Q: What does PBEsol on HSE06 bands give for p-type conduction in orthorhombic GeS (space group Pnma, no. 62)?
A: The drift mobility at 300 K is 16 cm²/(V s), the weighted mobility at 300 K is 20 cm²/(V s), the diffusion coefficient at 300 K is 0.41 cm²/s, the momentum relaxation time at 300 K is 8.8 fs, the acoustic branches share of resistance to nearest 5 percent is 40 and the conductivity mass at 300 K is 0.99 m_e.

Q: What does PBEsol on HSE06 bands with spin–orbit coupling give for conduction-band electrons in chalcopyrite BCuSe2 (space group I-42d, no. 122)?
A: The drift mobility at 300 K is 750 cm²/(V s), the weighted mobility at 300 K is 200 cm²/(V s), the diffusion coefficient at 300 K is 19 cm²/s, the momentum relaxation time at 300 K is 180 fs, the acoustic branches share of resistance to nearest 5 percent is 25 and the conductivity mass at 300 K is 0.41 m_e.

Q: What does PBEsol on HSE06 bands with spin–orbit coupling give for p-type conduction in chalcopyrite AlCuSe2?
A: The drift mobility at 300 K (a) is 86 cm²/(V s) and the drift mobility at 300 K (c) is 160 cm²/(V s).